compound & space group & functional & result \\
\hline
ordered CdSnSb₁.₅P₀.₅ & C2, No. 5 & Boltzmann equation in r2SCAN+rVV10 & off-diagonal share of the lattice thermal conductivity at 300 K from r2SCAN Boltzmann transport 1.38 %; mean fractional phonon linewidth ⟨Γ/ω⟩ at T = 300 K from vdW-corrected r²SCAN 1.6 % \\
BeO₃Zn₂ & Imm2, No. 44 & Boltzmann equation in r2SCAN+rVV10 & off-diagonal share of the lattice thermal conductivity at 300 K from r2SCAN Boltzmann transport 0.71 %; κL anisotropy (max/min) at 300 K from the r²SCAN phonon BTE 1.21; r2SCAN BTE phonon thermal conductivity κph in the direction of poorest heat conduction at 300 K 22.34 W/(m·K); average phonon linewidth-to-frequency ratio at 300 K from the Boltzmann transport equation with r2SCAN 0.94 %; average lattice thermal conductivity at 300 K (r2SCAN+rVV10) 24.1 W/(m·K) \\
CdCu₂SeSnTe₃ & Cm, No. 8 & Boltzmann equation in r2SCAN & off-diagonal share of the lattice thermal conductivity at 300 K from r2SCAN Boltzmann transport 2.10 %; κL anisotropy (max/min) at 300 K from the r²SCAN phonon BTE 1.21; r2SCAN BTE phonon thermal conductivity κph in the direction of poorest heat conduction at 300 K 3.77 W/(m·K); average phonon linewidth-to-frequency ratio at 300 K from the Boltzmann transport equation with r2SCAN 2.33 %; average κL (r2SCAN, 300 K) 4.2 W/(m·K) \\
ordered InSb₀.₂₅P₀.₇₅ & Amm2, No. 38 & Boltzmann equation in r2SCAN+rVV10 & off-diagonal share of the lattice thermal conductivity at 300 K from r2SCAN Boltzmann transport 0.30 %; average phonon linewidth-to-frequency ratio at 300 K from the Boltzmann transport equation with r2SCAN 0.61 % \\